First-principles data

According to AM05, Zn2Sn3O8 in C2/m, #12 has a conventional cell volume (26 atoms) of 324.9 Å³.
According to optB86b-vdW, ZrNbN in P4/nmm, #129 has a volume of the unit cell of 86.54 Å³ and a number of formula units Z of 2.
According to PET-MAD-S 1.6 (machine-learned potential), Zr2Ge2PF in P4mm, #99 has a unit cell volume of 102.0 Å³ and a number of atoms in the cell of 6.
According to SOGGA, Sc2IrNi3 in R-3m, #166 has a cell volume V (hexagonal axes) of 249.6 Å³ and a number of atoms in the cell of 18.
At the HSE06 level, NiSc3O6 in R-3 shows a unit cell volume (hexagonal axes) of 672.0 Å³ and a number of atoms in the cell of 60.
At the r2SCAN level, SrAl2O(BO3)2 in R32, #155 shows a cell volume (hexagonal axes, Z = 3) of 501.8 Å³ and a volume per atom of 13.94 Å³.
According to Stillinger-Weber (force field), Hg3Zn3SSe5 in P3m1, #156 has a unit cell volume (Z = 1) of 297.6 Å³.
At the optB88-vdW level, CuMgPdSn in F-43m, #216 shows a unit cell volume (Z = 4) of 270.7 Å³.